First-principles data

With r2SCAN meta-GGA, we obtain for BaN$_2$Pu (P6$_3$/mmc, hexagonal) a first-neighbor distance r(Pu–N) of 2.40 Å and a first-neighbor distance r(Ba–N) of 2.87 Å.

With r2SCAN meta-GGA, we obtain for Cd2Si(P2O7)2 (C2/c) a first-neighbor distance r(P–O) of 1.49 Å, a first-neighbor distance r(Si–O) of 1.60 Å and a first-neighbor distance r(Cd–O) of 2.19 Å.

With r2SCAN+rVV10, we obtain for C$_{11}$H$_9$CeN$_2$O$_7$ (P$\bar{1}$, triclinic) a first-neighbor distance r(H–O) of 0.98 Å, a first-neighbor distance r(N–H) of 1.04 Å, a first-neighbor distance r(H–C) of 1.08 Å, a first-neighbor distance r(C–O) of 1.26 Å, a first-neighbor distance r(N–C) of 1.32 Å and a d$_{NN}$(C–C) of 1.39 Å.

With r2SCAN+rVV10, we obtain for GdInTe$_2$ (R$\bar{3}$m, rhombohedral) a first-neighbor distance r(Gd–Te) of 3.11 Å and a first-neighbor distance r(In–Te) of 3.38 Å.

With r2SCAN meta-GGA, we obtain for hexagonal Ta4GaC2S (P-6m2, #187) a first-neighbor distance r(Ta–C) of 2.18 Å, a first-neighbor distance r(Ta–S) of 2.59 Å and a first-neighbor distance r(Ta–Ga) of 2.81 Å.

Calculations on C$_{14}$H$_{32}$Cl$_8$Fe$_2$N$_4$O$_6$ (P$\bar{1}$, triclinic) with r2SCAN+rVV10 yield a first-neighbor distance r(H–O) of 0.97 Å, a first-neighbor distance r(N–H) of 1.03 Å, a first-neighbor distance r(H–C) of 1.09 Å, a first-neighbor distance r(C–O) of 1.25 Å, a first-neighbor distance r(Fe–O) of 2.12 Å and a first-neighbor distance r(Fe–Cl) of 2.29 Å.

With r2SCAN meta-GGA, we obtain for La3O4Br (Cmcm) a first-neighbor distance r(La–O) of 2.31 Å and a first-neighbor distance r(La–Br) of 3.35 Å.

With r2SCAN meta-GGA, we obtain for Nb$_2$PdRh$_2$ (C2/m, monoclinic) a first-neighbor distance r(Nb–Rh) of 2.67 Å and a first-neighbor distance r(Nb–Pd) of 2.74 Å.

With r2SCAN meta-GGA, we obtain for AgBa$_3$O$_6$Sb (R$\bar{3}$c, rhombohedral) a first-neighbor distance r(Sb–O) of 2.02 Å, a first-neighbor distance r(Ag–O) of 2.52 Å and a first-neighbor distance r(Ba–O) of 2.70 Å.

Calculations on Br$_3$RbSr (R$\bar{3}$, rhombohedral) with r2SCAN+rVV10 yield a first-neighbor distance r(Sr–Br) of 3.03 Å and a first-neighbor distance r(Rb–Br) of 3.35 Å.

Calculations on Li4PuO5 (I4/m) with r2SCAN meta-GGA yield a first-neighbor distance r(Pu–O) of 1.98 Å and a first-neighbor distance r(Li–O) of 2.03 Å.

Calculations on Ag$_2$Ba$_8$Ga (Cm, monoclinic) with r2SCAN meta-GGA yield a first-neighbor distance r(Ba–Ag) of 3.33 Å and a first-neighbor distance r(Ba–Ga) of 3.39 Å.

Calculations on Al$_2$Cl$_8$Ge (C2/m, monoclinic) with r2SCAN+rVV10 yield a first-neighbor distance r(Al–Cl) of 2.10 Å and a first-neighbor distance r(Ge–Cl) of 2.68 Å.

With r2SCAN meta-GGA, we obtain for CsNbO$_8$P$_2$ (P2$_1$/c, monoclinic) a first-neighbor distance r(P–O) of 1.48 Å, a first-neighbor distance r(Nb–O) of 1.72 Å and a first-neighbor distance r(Cs–O) of 3.10 Å.

Calculations on MgFeGe2 (Cmcm) with r2SCAN meta-GGA yield a first-neighbor distance r(Fe–Ge) of 2.45 Å and a first-neighbor distance r(Mg–Fe) of 2.66 Å.

Calculations on Cu$_3$Sc$_2$ (Fdd2, orthorhombic) with r2SCAN meta-GGA yield a d$_{NN}$(Cu–Cu) of 2.41 Å and a first-neighbor distance r(Sc–Cu) of 2.69 Å.